Calculated properties

Calculations on trigonal B2 Ba1 F2 O3 (space group P31m, #157) with DFT (PBE) yield a net magnetic moment of 0.00 μB per formula unit.
Calculations on rhombohedral Ce3 Na4 S8 Tl1 (space group R-3m, #166) with r2SCAN meta-GGA yield a total magnetic moment per formula unit of 0.74 μB.
Calculations on rhombohedral Al3 Bi2 C5 Zr4 (space group R3m, #160) with r2SCAN meta-GGA yield a net magnetic moment of 0.00 μB/formula unit.
With r2SCAN meta-GGA, we obtain for monoclinic H2 Li1 O4 P1 (space group P2₁, #4) a magnetic moment of 0.00 μB per formula unit.
With HSE06 hybrid DFT, we obtain for trigonal Ge1 Ni1 O6 Te1 (space group P312, #149) a net magnetisation of 0.00 μB per formula unit.
Calculations on tetragonal Cd1 Li2 Sn1 Te4 (space group I-42m, #121) with HSE06 hybrid DFT yield a magnetic moment per formula unit of 0.00 μB.
Calculations on 6H-CsMnF₃ with r2SCAN meta-GGA yield a net magnetic moment of 0.00 μB/formula unit.
Calculations on cubic Nb3 Ru1 (space group Fm-3m, #225) with BEEF-vdW yield a magnetic moment of 0.00 μB/formula unit.
With r2SCAN+U, we obtain for DyMoO3 (space group Pnma) (remark: 4f moments left out) a net magnetic moment of 0.00 μB/formula unit.
With LDA (VWN), we obtain for trigonal Ge2 O5 V2 (space group P-3m1, #164) (remark: another spin order may be lower) a net magnetic moment of 2.36 μB per formula unit.
Calculations on orthorhombic Ba1 Er2 O5 Pt1 (space group Pnma, #62) with r2SCAN meta-GGA (remark: 4f moments left out) yield a magnetic moment of 0.00 μB per formula unit.
With r2SCAN meta-GGA, we obtain for orthorhombic Cs2 Ge2 O3 (space group Pnma, #62) a net moment of 0.00 μB/formula unit.
With HSE06 hybrid DFT, we obtain for orthorhombic O3 Te1 (space group Pnma, #62) a magnetic moment of 0.00 μB per formula unit.
With r2SCAN meta-GGA, we obtain for rhombohedral Li3 Na1 O1 (space group R3m, #160) a total spin moment of 0.00 μB per formula unit.
With r2SCAN meta-GGA, we obtain for trigonal Ba3 Ge6 N4 O9 (space group P3, #143) a magnetic moment of 0.00 μB per formula unit.
With r2SCAN meta-GGA, we obtain for monoclinic Ga2 O9 Y4 (space group P2₁/c, #14) a net magnetic moment of 0.00 μB per formula unit.
With r2SCAN meta-GGA, we obtain for tetragonal Be2 Li2 Pd3 (space group I4/mmm, #139) a magnetic moment per formula unit of 0.00 μB.
Calculations on monoclinic N1 Sr1 (space group C2/m, #12) with DFT (PBEsol) yield a total spin moment of 0.23 μB per formula unit.
With r2SCAN meta-GGA, we obtain for triclinic Ga2 Mn1 (space group P-1, #2) a magnetic moment of 0.00 μB/formula unit.
With PBE+U, we obtain for hexagonal Mg1 Mn1 O8 Ru3 (space group P6₃mc, #186) a total magnetic moment per formula unit of 0.00 μB.
With r2SCAN+U+rVV10, we obtain for cubic Br6 Cs2 Sn1 V1 (space group Fm-3m, #225) a total magnetic moment per formula unit of 0.00 μ_B.
Calculations on tetragonal Cl1 Fe1 Mo1 O4 (space group P4/nmm, #129) with r2SCAN+U+rVV10 yield a total magnetic moment per formula unit of 0.00 μB.
With revTPSS, we obtain for cubic Cs2 F6 K1 Mo1 (space group Fm-3m, #225) a magnetic moment of 3.0 μB per formula unit.
Calculations on orthorhombic Ca1 Li1 Na1 Pd2 (space group Pnma, #62) with r2SCAN meta-GGA yield a magnetic moment of 0.00 μB per formula unit.
With r2SCAN+D4, we obtain for Pt2GaI7 (space group I41) a total spin moment of 0.00 μB/formula unit.
Calculations on antiperovskite Mn₃AgN with AM05 (remark: not the ground state) yield a total magnetic moment of 9.94 μB per formula unit.
Calculations on cubic H6 Ir1 K2 Na1 (space group Fm-3m, #225) with r2SCAN meta-GGA yield a total magnetic moment per formula unit of 0.00 μB.
With r2SCAN meta-GGA, we obtain for tetragonal S1 Si29 (space group I-4, #82) a magnetic moment per formula unit of 0.00 μB.
Calculations on Cs2RuCl2Br4 (space group I4/mmm) with v2-sregTM (remark: another spin order may be lower) yield a total magnetic moment per formula unit of 2.00 μ_B.
Calculations on orthorhombic Al4 Ga1 N5 (space group Pmmm, #47) with r2SCAN meta-GGA yield a magnetic moment of 0.00 μB per formula unit.
Calculations on red lead (Pb₃O₄) with r2SCAN+rVV10 yield a total spin moment per formula unit of 0.00 μB.
With r2SCAN+rVV10, we obtain for orthorhombic Ga1 N4 Sb1 Zn2 (space group Pmn2₁, #31) a magnetic moment per formula unit of 0.00 μB.